Computed values

## PbRuO3 in P6_3mc, No. 186
DFT-r2SCAN results
volume: 15.0 Å³/atom

## Ta3NbRu in C2/m, No. 12
DFT-r2SCAN results
electrons per atom (filled shells, Ta 5d): 3.9
band centre from the Fermi level (filled shells, Ta 5d): -2.26 eV
electrons per atom (filled shells, Nb 4d): 4.4
band centre from the Fermi level (filled shells, Nb 4d): -1.90 eV
electrons per atom (filled shells, Ru 4d): 7.2
band centre from the Fermi level (filled shells, Ru 4d): -3.11 eV

## MgTl2Pb in P4/nmm, No. 129
DFT-r2SCAN results
states at Fermi level with spin-orbit coupling: 0.31 per eV per atom

## AgSO4·H2O in P-1
r²SCAN shifted to the HSE06 gap results
computed onset above band gap: 0.05 eV
onset of direct absorption at 10 per μm: 2.24 eV
direct absorption at 589 nm: 0.00 per μm
efficiency of an ideal solar cell 0.5 μm thick by direct absorption: 16.1 %

## Y3Pt4Ge4 in Immm, No. 71
DFT-r2SCAN results
elastic constant (C44): 66.6 GPa
elastic constant (C55): 67.3 GPa
elastic constant (C66): 70.2 GPa

## KNpSnBr6 in P-31c
r²SCAN+U results
mean Bader basin volume (K): 23.5 Å³
mean Bader basin volume (Np): 22.3 Å³
mean Bader basin volume (Sn): 23.8 Å³
mean Bader basin volume (Br): 44.5 Å³

## orthorhombic LaLuO3
DFT-HSE06 results
net magnetic moment: 0.00 μB/atom

## TmNiGa in Pnma, No. 62
DFT-r2SCAN results
states at the Fermi level per eV per atom of its element (Tm 5d): 0.53
states at the Fermi level per eV per atom of its element (Ni 3d): 0.40
states at the Fermi level per eV per atom of its element (Ga 4s): 0.034
states at the Fermi level per eV per atom of its element (Ga 4p): 0.52

## TbCu2Al3 in P6/mmm, No. 191, (10-10) surface
DFT-r2SCAN results
adsorption energy of H by r2SCAN: -0.634 eV
adsorption energy of CO by r2SCAN: -1.36 eV
adsorption energy of H less that of CO by r2SCAN: 0.72 eV

## CFN in Pmmn
HLE17 results
computed band gap: 6.77 eV

## K2NaPdF6 in I4/mmm, No. 139
DFT-HSE06 results
computed band gap: 2.69 eV

## Si2Se in Cmcm, Se vacancy, in the growth that favours it most
r²SCAN+rVV10 with HSE06 band edges results
formation energy with Fermi level at valence band top (charge 0): 2.04 eV
formation energy with Fermi level at valence band top (charge -1): 2.27 eV

## Heusler YbAu2In
DFT-r2SCAN results
permittivity at 633 nm (ε1): -21
permittivity at 633 nm (ε2): 10

## Zn4V2O9 in P21
DFT-HSE06 results
computed least direct gap: 4.01 eV
computed band gap with spin-orbit coupling: 3.99 eV

## CuGePSe in R3m, No. 160, (11-20) surface, 13.4 Å film
DFT-HSE06 results
remark: doubtful
computed smallest direct gap: 0.579 eV

## non-crystalline (SiO2)0.795(Al2O3)0.072(P2O5)0.072(Y2O3)0.06
r²SCAN+rVV10 results
remark: a learned potential made the glass
electronic dielectric constant: 2.34
static dielectric constant: 5.28

## Hf2N2S in Immm, No. 71, antisite N on the S sublattice (N_S), in the growth that favours it most
r²SCAN with HSE06 band edges results
formation energy with Fermi level in mid gap: 1.95 eV

## TaNb14In in P4/mmm, No. 123
DFT-r2SCAN results
permittivity at 633 nm (ε1): -12
permittivity at 633 nm (ε2): 23

## SrAuVTe3 in P2_1/m, No. 11
r²SCAN+rVV10 results
resistivity times mean free path along worst axis: 103 ×10⁻¹⁶ Ω m²
spin polarisation of current: 58 %

## RuGa6 in Cmcm, No. 63
DFT-r2SCAN results
mean interband ε2 from 800 to 2500 nm: 45

## double perovskite Sr2YTaO6, La at the Sr position (La_Sr)
r²SCAN with HSE06 band edges results
remark: further charges may be stable
unpaired electrons (charge +1): 0.00
unpaired electrons (charge 0): 1

## BaCdS2 in Pnma, No. 62
r²SCAN+rVV10 results
elastic constant (C11): 77.3 GPa
elastic constant (C12): 30.7 GPa
elastic constant (C13): 25.5 GPa
elastic constant (C22): 97.4 GPa
elastic constant (C23): 38.4 GPa
elastic constant (C33): 70.1 GPa

## RbPuGeS4 in P-1
r²SCAN+rVV10 shifted to the HSE06 gap results
refractive index at long wavelengths: 2.12
electronic permittivity: 4.47
refractive index at 589 nm: 2.19
birefringence at long wavelengths: 0.118
birefringence at 589 nm: 0.147
Abbe number: 17

## Cu2InSn in Pmmn, No. 59, (001) surface, 14.2 Å film
DFT-r2SCAN results
work function: 3.98 eV